| crystal | space group | case | theory | remark | result |
|---|---|---|---|---|---|
| A15 IrMo3 | - | - | PBEsol+DMFT | - | Sommerfeld coefficient 12.804 mJ/(mol K²) |
| Al2Ga8Ag | P4/mmm, #123 | - | r²SCAN | - | E above hull 129 meV atom⁻¹; cohesive energy (E_coh) 2.86 eV/atom; density of states at the Fermi energy 0.35 per eV per atom; γ_band 9.0 mJ/(mol K²); mass density 6.11 g/cm^3 |
| non-crystalline Si0.78Zr0.22O0.348N1.101 | - | - | r2SCAN+rVV10 | a learned potential made the glass | phonon entropy S_ph (T = 300 K) 1.48 k_B per atom; zero-point energy per atom 101 meV atom⁻¹ |
| AuPt4Sr2As3 | P-4m2, #115 | - | r²SCAN | - | E above hull 106 meV atom⁻¹; cohesive energy (E_coh) 4.58 eV/atom; density of states at the Fermi energy 0.40 per eV per atom; γ_band 9.4 mJ/(mol K²); mass density 11.23 g/cm^3; formation energy per atom including spin-orbit coupling -0.718 eV/atom |
| Re2MgN4 | P63/mmc, #194 | - | r2SCAN, harmonic | - | edge wavenumber ratio ν_high/ν_low for the first gap in the r2SCAN lattice vibration spectrum (1 in the absence of a gap) 1.21; r2SCAN-calculated energy of zero-point motion 86.1 meV atom⁻¹; r2SCAN vibrational entropy at 298 K 100.1 J/(mol K) |
| Ag9In4 with Au substituted for 7 of the 36 Ag atoms and Pb for 3 of the 16 In atoms | - | - | r²SCAN | it fails the test of stability | ΔV/V on formation from the elements -5.08 %; formation enthalpy ΔH_f -0.0690 eV/atom; reaction energy for formation from competing phases 0.051 eV/atom |
| ScYS2 | R-3m, #166 | - | r²SCAN | - | E above hull 21 meV atom⁻¹; cohesive energy (E_coh) 5.69 eV/atom; density of states at the Fermi energy 0.49 per eV per atom; γ_band 4.60 mJ/(mol K²); mass density 4.24 g/cm^3 |
| Pd2ScAl2 | C2/m, #12 | - | PBEsol+DMFT | - | Sommerfeld coefficient 4.415 mJ/(mol K²) |
| CrIn2Te4 | P-3m1, #164 | - | r2SCAN+rVV10, harmonic | - | edge wavenumber ratio ν_high/ν_low for the first gap in the r2SCAN lattice vibration spectrum (1 in the absence of a gap) 1.07; r2SCAN-calculated energy of zero-point motion 20.2 meV atom⁻¹; r2SCAN vibrational entropy at 298 K 322.0 J/(mol K) |
| Ti5NbCo4 | P4/mmm | (110) surface, 4.2 Å film | PBEsol+DMFT | - | Sommerfeld coefficient 40.57 mJ/(mol K²) |
| MgCo2Sn | P4/mmm | - | PBEsol+DMFT | - | Sommerfeld coefficient 8.108 mJ/(mol K²) |
| TiTa2W4 | C2/m | (001) surface, 7.1 Å film | PBEsol+DMFT | - | Sommerfeld coefficient 16.681 mJ/(mol K²) |
| Cu7In3 with Ni substituted for 6 of the 28 Cu atoms and Ga for 2 of the 12 In atoms | - | - | r²SCAN | - | ΔV/V on formation from the elements -10.2 %; formation enthalpy ΔH_f -0.0793 eV/atom; reaction energy for formation from competing phases 0.031 eV/atom |
| Ru2CaSb3 | Cmcm, #63 | - | r²SCAN | - | E above hull 111 meV atom⁻¹; cohesive energy (E_coh) 4.12 eV/atom; density of states at the Fermi energy 0.48 per eV per atom; γ_band 6.72 mJ/(mol K²); mass density 7.79 g/cm^3; formation energy per atom including spin-orbit coupling -0.400 eV/atom |
| Cr6Fe7 | R-3m, #166 | - | PBEsol+DMFT | - | Sommerfeld coefficient 76.78 mJ/(mol K²) |
| Y6Sb3As2Te | C2/m | - | r2SCAN+rVV10 | - | E above hull 25 meV atom⁻¹; cohesive energy (E_coh) 5.18 eV/atom; density of states at the Fermi energy 0.18 per eV per atom; γ_band 5.0 mJ/(mol K²); mass density 5.88 g/cm^3; formation energy per atom including spin-orbit coupling -1.587 eV/atom |
| Co7NiSi16 | Fm-3m | - | r²SCAN | - | E above hull 0.0 meV atom⁻¹; cohesive energy (E_coh) 5.10 eV/atom; density of states at the Fermi energy 0.31 per eV per atom; γ_band 17.5 mJ/(mol K²); mass density 5.08 g/cm^3 |
| FeSrN2 | Cmce, #64 | +0.75% biaxial strain parallel to (100) | PBEsol+DMFT | - | Sommerfeld coefficient 12.748 mJ/(mol K²) |
| SrLaMg10 | Pmmm | - | r²SCAN | - | E above hull 30 meV atom⁻¹; cohesive energy (E_coh) 1.97 eV/atom; density of states at the Fermi energy 0.54 per eV per atom; γ_band 15.4 mJ/(mol K²); mass density 2.40 g/cm^3 |
| Ga2GeO4 | Ama2 | - | r²SCAN | - | S_vib(50 K) 13.3 J/(mol K); S_vib(100 K) 43.4 J/(mol K); S_vib(200 K) 102.2 J/(mol K); S_vib(298 K) 149.8 J/(mol K); S_vib(600 K) 254.1 J/(mol K); S_vib(1000 K) 338.8 J/(mol K) |
| GaCo2Ge2 | C2/c, #15 | - | r²SCAN | - | E above hull 130 meV atom⁻¹; cohesive energy (E_coh) 4.00 eV/atom; density of states at the Fermi energy 0.28 per eV per atom; γ_band 3.35 mJ/(mol K²); mass density 7.76 g/cm^3 |
| Ni3Rh5 | Cmmm, #65 | at the lattice parameters of Cu5Ni3 | PBEsol+DMFT | - | Sommerfeld coefficient 50.040 mJ/(mol K²) |
| vanadyl pyrophosphate ((VO)2P2O7) | Pbcn, #60 | - | r2SCAN+U | - | S_vib(50 K) 8 J/(mol K); S_vib(100 K) 38 J/(mol K); S_vib(200 K) 117 J/(mol K); S_vib(298 K) 190 J/(mol K); S_vib(600 K) 361 J/(mol K); S_vib(1000 K) 512 J/(mol K) |
| BaCa3Pd | I4mm | - | r2SCAN+rVV10 | - | E above hull 44 meV atom⁻¹; cohesive energy (E_coh) 2.94 eV/atom; density of states at the Fermi energy 0.74 per eV per atom; γ_band 8.70 mJ/(mol K²); mass density 3.09 g/cm^3 |